| Crystal | Symmetry | Functional | Remark | Result |
|---|---|---|---|---|
| CoAsTe | No. 31 | DFT-r2SCAN | - | elastic constant (C44) 108 GPa; elastic constant (C55) 64.8 GPa; elastic constant (C66) 94.6 GPa |
| Cu2CdSnSe3S | No. 8 | DFT-r2SCAN | without LO-TO splitting | highest zone-center phonon frequency 309 cm-1 |